Calculated properties

compound & space group & method & interband ε2 (0.5 eV) & interband ε2 (0.75 eV) & interband ε2 (1 eV) & interband ε2 (1.25 eV) & interband ε2 (1.5 eV) & interband ε2 (2 eV) \\
\hline
NdGa$_2$Al$_2$ & I4/mmm, No. 139 & r2SCAN & 44 & 32 & 33 & 39 & 31 & 25 \\